Simulation summary

We ran rev-vdW-DF2 on BaCu2GeSe4 (I222, No. 23) (+1.5% (001) biaxial strain, out-of-plane dimension fixed) and found that its E(ε) − E(0) is 3.000 meV/atom and its mean in-plane stress σ∥ (positive = tensile) is 1.172 GPa.

When half-Heusler HfPtPb (F-43m) is calculated with r2SCAN0, the theoretical electronic band gap is 1.79 eV.